First-principles data

According to r²SCAN with HSE06 band edges, an Ag vacancy in orthorhombic Ag₂(NO₃)Br in Pnma (4c site (0.26, 0.25, 0.97), in equilibrium with the host's decomposition products) (remark: further charges may be stable; By its imaginary polar vibration the perfect crystal would distort at 0 K, and these numbers are for the undistorted form) has a formation energy in the 0 charge state with the Fermi level at the valence band maximum of 0.40 eV and a formation energy in the -1 charge state with the Fermi level at the valence band maximum of 1.38 eV. According to r²SCAN, Ti3C in Immm has a V/N of 14.6 Å³/atom. According to r²SCAN, tetragonal Mg₇Sn (114) in I4/mmm (outermost layer Mg₇Sn, subsurface Mg₇Sn) has a mean in-plane tensile surface stress of 1.1 N/m. At the r²SCAN level, the (10-11) surface of Y3MgZn4 in R-3m (ending in half a plane of Zn over Mg) shows an electron work function of 3.74 eV. At the r²SCAN+rVV10 level, orthorhombic KF·2H₂O in Pmc2₁ shows a ΔE_hull of 0.0 meV/atom, a cohesive energy per atom of 3.66 eV atom⁻¹ and a D_calc of 1.75 g/cc. Experiment gives it a density of 1.671 g/cm³ (orthorhombic). According to DD-RSH-CAM, a N atom occupying a S lattice site in triclinic K₂Au₂SnS₄ in P-1 (2i Wyckoff site with reduced coordinates (0.28, 0.41, 0.78)) has a donor level (+/0) above E_v of 0.24 eV, a donor ionization energy (+/0) of 3.22 eV, an acceptor ionization energy (0/−) of 2.32 eV and an acceptor level (0/−) below E_c of 1.14 eV. According to r²SCAN+rVV10 shifted to the HSE06 gap, C20H8N2S4 in P21 has a calculated absorption onset relative to the band gap of 0.19 eV, an E_onset (direct absorption, α = 10/μm) of 2.70 eV, a direct absorption coefficient at 589 nm of 0.00 per μm and an ideal solar conversion efficiency of a 0.5 micron thick PV cell without phonon-assisted absorption of 8.9 %. According to r²SCAN+D3(BJ), triclinic PtGe₃S₄Se₂Te₂ in P1 has a V/N of 22.4 Å³/atom.